Calculated properties

1. Mg₂VNi₃Sb₃ [#9]: r2SCAN meta-GGA r2SCAN gap without the coupling 0.43 eV
2. Rb₆Si₂O₇ [#14]: r2SCAN meta-GGA r2SCAN gap without the coupling 3.89 eV
3. PbMg₃(CO₃)₄ [#155]: r2SCAN meta-GGA r2SCAN gap without the coupling 5.06 eV
4. C₁₈H₁₈N₄O₈S₂Zn [#2]: r2SCAN meta-GGA r2SCAN gap without the coupling 2.82 eV
5. Cu₂ZnSiTe₂S₂ [#42]: r2SCAN meta-GGA r2SCAN gap without the coupling 0.42 eV
6. Ba(BF4)F [Amm2]: r2SCAN meta-GGA r2SCAN gap without the coupling 8.03 eV
7. Sr2Ca2Bi2Se [I4/mmm]: r2SCAN meta-GGA r2SCAN gap without the coupling 0.99 eV
8. Rb₅NbO₄F₂ [#38]: r2SCAN meta-GGA r2SCAN gap without the coupling 4.25 eV